Formula	Symmetry	Case	experiment	Functional	Remark	Result
NbVMn4	F-43m	-	-	r2SCAN meta-GGA	-	4d orbital population per Nb atom (occupied states) 4.5; niobium 4d band centre (filled states only, Fermi level at zero) -2.21 eV; 3d orbital population per V atom (occupied states) 3.8; vanadium 3d band centre (filled states only, Fermi level at zero) -1.65 eV; 3d orbital population per Mn atom (occupied states) 5.8; manganese 3d band centre (filled states only, Fermi level at zero) -2.46 eV
V4Cs2O9	I-42d, #122	-	-	r²SCAN+U	-	shear modulus G 20.2 GPa; modulus of elasticity in tension 52.3 GPa; Poisson's ratio 0.30; ρ 4.06 g/cm^3; bulk modulus 41.6 GPa; A^U 1.2
SnIn4MgSe8	R3m, #160	119Sn Mössbauer spectrum	-	r²SCAN+rVV10	-	Sn isomer shift relative to CaSnO3 or SnO2 3.62 mm/s; Sn Mössbauer ΔE_Q 0.14 mm/s; electric field gradient (EFG) V_zz at tin nuclei -1.69 ×10²¹ V/m²; EFG asymmetry parameter η at the Sn site 0.00
InPd3Hf8	P4/mmm, #123	-	-	r2SCAN meta-GGA	metallic, and in good metals electrons carry most of the heat	B/G 2.56; longitudinal wave speed c_L 3.94 km s⁻¹; v_t 2.00 km s⁻¹; Debye-averaged speed of sound 2.24 km s⁻¹; Θ_D 246 K; κ_ph,min 0.60 W m-1 K-1
Au2BaF8	I-4, #82	-	-	r2SCAN meta-GGA	-	square root of the per-axis mean-square displacement (MSD) of Ba at 0 K 0.043 angstrom; square root of the per-axis mean-square displacement (MSD) of Au at 0 K 0.040 angstrom; square root of the per-axis mean-square displacement (MSD) of F at 0 K 0.075 angstrom
PdCuNa2F8	Cmmm, #65	-	-	r2SCAN meta-GGA	-	magnetic moment per atom 0.00 μ_B/atom
PdSnS	P213	-	-	r2SCAN meta-GGA	-	energy above the convex hull 0.0 meV atom⁻¹; cohesive energy of the solid 3.98 eV/atom; ρ 7.26 g/cm^3; SOC-corrected formation energy -0.534 eV/atom
Sc2HgSiO6	P-1, #2	-	-	r²SCAN+rVV10	-	cell volume per atom 11.7 Å³/atom
OsNaK3O6	R-3c, #167	-	-	r2SCAN meta-GGA	-	electric field gradient (EFG) V_zz at potassium nuclei -1.89 ×10²¹ V/m²; EFG asymmetry parameter η at the K site 0.67; K quadrupolar coupling constant C_Q (absolute value) 2.75 MHz; K NQR frequency ν_NQR (highest line) 1.48 MHz; electric field gradient (EFG) V_zz at sodium nuclei -1.58 ×10²¹ V/m²; EFG asymmetry parameter η at the Na site 0.00
CuAl(001) [C2/m]/Si(100) [Fd-3m] interface	-	-	-	r²SCAN+rVV10	this method failed a lab check: work of separation	ideal work of separation 2.31 J m-2
SeOF2	P2_1, #4	-	-	r²SCAN+rVV10 shifted to the HSE06 gap	-	lowest photon energy with direct absorption coefficient α_dir ≥ 1 μm⁻¹ 5.96 eV; calculated optical absorption onset relative to E_g 0.03 eV; lowest photon energy with direct absorption coefficient α_dir ≥ 10 μm⁻¹ 6.01 eV; α at 589 nm (direct transitions only) 0.00 per μm; ideal PCE at 0.5 μm absorber thickness (direct transitions only) 0.0 %
Ir4MgLa2Sb3	P-4m2, #115	-	-	r2SCAN meta-GGA	-	cell volume per atom 21.2 Å³/atom
CsIrTe2	P63/mmc	-	-	SOGGA11	doubtful	mean electronic dielectric constant ε_∞ 12.03; static refractive index n(0) averaged over directions 3.469
SnO	I4/m, #87	-	SnO (P4/nmm): band gap = 0.7 eV	HSE06 hybrid DFT	-	calculated E_g 1.62 eV
In3AgP2Se2	P-4m2, #115	-	-	r²SCAN+rVV10 and r²SCAN	-	average longitudinal optical (LO) phonon energy 31 meV
In7Te10	R32	electrons	-	HSE06 hybrid DFT	-	(S²σ/τ)_max at T = 300 K 14 ×10¹⁰ W/(m K² s); (S²σ/τ)_max at T = 600 K 18 ×10¹⁰ W/(m K² s); (S²σ/τ)_max at T = 900 K 19 ×10¹⁰ W/(m K² s)
P21/c SrBiO3(10-1) on P-4m2 InGaSb2(100) [zincblende (110)]	-	-	-	r²SCAN+rVV10 with HSE06 band edges	-	valence-band edge of the film above that of the substrate 0.15 eV; conduction-band edge of the film above that of the substrate 1.13 eV
Ag2BaSiTeSe3	P1, #1	-	-	r²SCAN+rVV10	-	energy above the convex hull 42 meV atom⁻¹; cohesive energy of the solid 3.83 eV/atom; ρ 5.71 g/cm^3; SOC-corrected formation energy -0.831 eV/atom
Ta3Ga	Pmmn	-	-	r2SCAN meta-GGA	-	calculated E_g 0.00 eV
MoTi4N4	I4/m, #87	-	-	r2SCAN meta-GGA	-	Ti 3d PDOS at E_F (states/eV/Ti atom) 0.38; Mo 4d PDOS at E_F (states/eV/Mo atom) 0.69; N 2p PDOS at E_F (states/eV/N atom) 0.070
columbite-type V2CdO6	-	-	-	HSEsol	-	magnetic moment per atom 0.00 μ_B/atom
Nb5GaSi2	I4/mcm	-	-	r2SCAN meta-GGA	-	Drude plasma energy ħΩ_p 2.62 eV; Fermi velocity v_F (rms) 2.57 ×10⁵ m/s; product of electrical resistivity ρ and carrier mean free path λ 20.1 ×10⁻¹⁶ Ω m²; minimum plasma frequency 2.52 eV; maximum Drude plasma frequency 2.83 eV; product of bulk resistivity and mean free path (ρ_0λ) along the optimal axis 18.2 ×10⁻¹⁶ Ω m²
BaS(100) [Fm-3m]/TlInS2(0001) [P6_3/mmc] heterointerface	-	-	-	r²SCAN+rVV10 with HSE06 band edges	-	valence-band edge of the film above that of the substrate -1.12 eV; conduction-band edge of the film above that of the substrate 1.16 eV
TaAm3O6Cl3	P6_3/m, #176	-	-	r2SCAN meta-GGA	-	magnitude of m_s(Am) with SOC 5.07 μ_B; net spin magnetisation including spin-orbit coupling 16.52 μB per formula unit
ZnAg3Mg2Sc2	P-4m2, #115	-	-	r2SCAN meta-GGA	-	volume-normalized absorption cross section of a small nanosphere in water (400–700 nm) 28 μm²/μm³; volume-normalized absorption cross section of a small nanosphere in water (700–1350 nm) 5.6 μm²/μm³
SrMg2As2	P-3m1	O on As's site, in the growth that favours it most	-	r²SCAN+rVV10 with HSE06 band edges	-	E_form at the VBM (q = +1) 0.89 eV; E_form at the VBM (q = 0) 2.38 eV; E_form at the VBM (q = -1) 4.54 eV
C12H18N2O4	P2_1, #4	-	-	r²SCAN+rVV10	-	ΔE(VB1–VB2) 0.06 eV
La6Bi2Sb3Te	C2/m	-	-	r²SCAN+rVV10	-	Drude plasma energy ħΩ_p 2.60 eV; Fermi velocity v_F (rms) 6.28 ×10⁵ m/s; product of electrical resistivity ρ and carrier mean free path λ 47.3 ×10⁻¹⁶ Ω m²; minimum plasma frequency 2.27 eV; maximum Drude plasma frequency 2.81 eV; product of bulk resistivity and mean free path (ρ_0λ) along the optimal axis 41.4 ×10⁻¹⁶ Ω m²
Au2Pd3Mg3	Pmmm, #47	-	-	r2SCAN meta-GGA	-	E_f -0.62 eV/atom
AlCu2MgLa	I-4m2, #119	-	-	r2SCAN meta-GGA	-	3p orbital population per Al atom (occupied states) 2.8; aluminum 3p band centre (filled states only, Fermi level at zero) -2.36 eV
amorphous La2O3	-	interstitial Mg, mean over sites	-	HSE06 hybrid DFT	this method failed its lab check; a learned potential made the glass	trap level E_t − E_v (+/2+) 4.00 eV; trap depth E_c − E_t (+/2+) 0.75 eV; trap level E_t − E_v (0/+) 4.27 eV; trap depth E_c − E_t (0/+) 0.47 eV; trap level E_t − E_v (0/2+) 4.13 eV; trap depth E_c − E_t (0/2+) 0.61 eV
Ni4Y2GeP3	P-4m2, #115	-	-	r2SCAN meta-GGA	-	density of states at the Fermi energy 0.45 per eV per atom